crystal, space group, method, remark, result
Li2Pd2O5, P21/m, r2SCAN meta-GGA, -, formation enthalpy -0.95 eV per atom
BaSr3O4 (barium strontium oxide), Pm-3m, rSCAN, doubtful: it includes the strain energy of another functional's geometry, enthalpy of mixing ΔH_mix from the Fm-3m end members SrO and BaO 47.69 meV/atom
NiAsP, Pmn2_1, r2SCAN+rVV10, -, formation enthalpy -0.36 eV per atom
Zn-Al compound ZnAl3, Pm-3m, r2SCAN meta-GGA, -, integrated solar absorptance A_sol of an optically flat surface 11 %; plasmonic figure of merit −ε′/ε″ at 300 nm 4.72; reflectance (300 nm) 90 %; daylight transmittance at a film thickness of 10 nm 7 %